{"formula": "CaZrRh₆Si₄", "sg": "#191", "xc": "PBE", "unit cell volume (Z = 1) [Å³]": 192.1, "volume per atom [Å³]": 16.01}
{"formula": "Cs2PdSbP", "sg": "P21/m", "xc": "r2SCAN", "volume of the conventional unit cell (10 atoms) [Å³]": 358.9}
{"formula": "C₁₆H₆Cu₂N₁₆", "sg": "#14", "xc": "r2SCAN+rVV10", "cell volume V (80 atoms) [Å³]": 927.2, "volume per atom [Å³]": 11.59}
{"formula": "YSc₆InN₈", "sg": "#12", "xc": "rSCAN", "unit cell volume (32 atoms) [Å³]": 383.7}
{"formula": "CsTlCu₂Br₂Cl₂", "sg": "#5", "xc": "PBEsol", "unit cell volume (Z = 2) [Å³]": 505.6}
{"formula": "titanium dioxide (TiO₂)", "sg": "#65", "xc": "r2SCAN", "unit cell volume (42 atoms) [Å³]": 500.6, "volume per atom [Å³]": 11.92}
{"formula": "CaAgGa", "sg": "#187", "xc": "r2SCAN", "unit cell volume [Å³]": 66.63, "number of formula units Z": 1}
{"formula": "Zn2TiSe2S2", "sg": "Fmm2", "xc": "HSE06", "volume of the unit cell (28 atoms) [Å³]": 668.9}
{"formula": "BeAu₂GeSe₄", "sg": "#40", "xc": "PBEsol", "conventional cell volume [Å³]": 731.4, "number of formula units Z": 4}
{"formula": "Ra2AcTaO6", "sg": "I4/m", "xc": "r2SCANh", "volume of the unit cell [Å³]": 345.2, "number of formula units Z": 2, "volume per atom [Å³]": 17.26}
{"formula": "Nb3Mo3IrAl", "sg": "R3", "xc": "HSE06", "cell volume (hexagonal axes, 24 atoms) [Å³]": 383.4}
{"formula": "Zn₃In₂O₆", "sg": "#160", "xc": "BEEF-vdW", "unit-cell volume (hexagonal axes) [Å³]": 444.8, "number of atoms in the cell": 33, "volume per atom [Å³]": 13.48}
{"formula": "LiSe", "sg": "#2", "xc": "LDA", "cell volume (4 atoms) [Å³]": 78.84}
{"formula": "Ti3Fe2Ga3", "sg": "P-62m", "xc": "BEEF-vdW", "cell volume [Å³]": 116.6, "number of formula units Z": 1}
{"formula": "Be₅Hf", "sg": "#191", "xc": "SevenNet-l3i5 (machine-learned potential)", "conventional cell volume [Å³]": 60.77, "number of formula units Z": 1}
{"formula": "AgIBr6", "sg": "Fm-3m", "xc": "PBEsol", "volume of the conventional unit cell [Å³]": 1234, "number of formula units Z": 4, "volume per atom [Å³]": 38.56}
{"formula": "Ga4Te5Se", "sg": "Cm", "xc": "PET-OMAD-S+D3(BJ) (machine-learned potential)", "unit cell volume [Å³]": 547.0, "number of atoms in the cell": 20, "volume per atom [Å³]": 27.35}
{"formula": "Ge2Sb2TeI5", "sg": "P3m1", "xc": "r2SCAN+rVV10", "conventional cell volume [Å³]": 712.8, "number of atoms in the cell": 20}
{"formula": "barium nickelate (BaNiO₃)", "sg": "#186", "xc": "PBEsol", "volume of the unit cell [Å³]": 130.4, "number of atoms in the cell": 10, "volume per atom [Å³]": 13.04}
{"formula": "CuGaAl", "sg": "#166", "xc": "PBEsol", "unit cell volume (hexagonal axes, Z = 6) [Å³]": 283.9}
{"formula": "CaBe₃O₄", "sg": "#20", "xc": "r2SCAN", "unit cell volume [Å³]": 294.1, "number of formula units Z": 4}
{"formula": "tantalum pentoxide (Ta₂O₅)", "sg": "#139", "xc": "PET-MAD-S 1.6 (machine-learned potential)", "volume of the unit cell (Z = 2) [Å³]": 261.9}
{"formula": "Pm₂MgTiO₆", "sg": "#14", "xc": "r2SCAN", "volume of the conventional unit cell (Z = 2) [Å³]": 236.0}
{"formula": "Ru₃Ga₂Al", "sg": "#123", "xc": "r2SCAN", "unit cell volume [Å³]": 80.40, "number of atoms in the cell": 6, "volume per atom [Å³]": 13.40}